[r2SCAN+rVV10] P-3m1 La2O2S(0001) on Fm-3m BaTe(100): ideal work of separation (W_sep) = 0.60 J/m^2, shortest film–substrate distance = 2.56 Å, interface dipole potential step ΔV = -0.56 eV
[r2SCAN+rVV10] fcc Pb(100) on a fcc Pt(100) substrate: ideal work of separation (W_sep) = 3.13 J/m^2, shortest film–substrate distance = 2.61 Å, work function of the film minus that of the substrate = -1.85 eV
[r2SCAN+rVV10] Pm-3m YZn(100) on P4/nmm Ba2OTe(001) (remark: this method failed a lab check: work of separation): ideal work of separation (W_sep) = 0.676 J/m^2
[r2SCAN+rVV10] monoclinic SrSiO3(11-1) on a tetragonal KAgO(110) substrate: ideal work of separation (W_sep) = 0.46 J/m^2, shortest film–substrate distance = 2.45 Å, interface dipole potential step ΔV = 1.11 eV
[r2SCAN+rVV10] Ruddlesden-Popper Ca3Ti2O7(100) on a hexagonal ZnO(11-20) substrate: ideal work of separation (W_sep) = 2.19 J/m^2, shortest film–substrate distance = 2.00 Å, interface dipole potential step ΔV = -2.88 eV
[r2SCAN+rVV10] orthorhombic Sr2Sn(001) on a trigonal HfSe2(0001) substrate: ideal work of separation (W_sep) = 0.87 J/m^2, shortest film–substrate distance = 2.95 Å, interface dipole potential step ΔV = -2.41 eV
[r2SCAN+rVV10] HfN(001)–RuAl(110) interface: separation work = 3.39 J/m^2, work of adhesion W_ad (at most 2γ_metal) = 3.39 J/m^2, Young–Dupré contact angle = 75.3 °, equilibrium interface separation d_eq = 2.40 Å
[r2SCAN+rVV10] TiO2(100) [P42/mnm] on a sodalite-type Ca4Al6O13(100) substrate: ideal work of separation (W_sep) = 1.06 J/m^2, shortest film–substrate distance = 1.73 Å, interface dipole potential step ΔV = 1.28 eV